Calculated properties

Calculations on the (001) surface of Mg2Ti7O15 (magnesium titanium oxide) in P21/m with r2SCAN yield a molecular CH4 adsorption energy (DFT, r2SCAN) of -0.14 eV.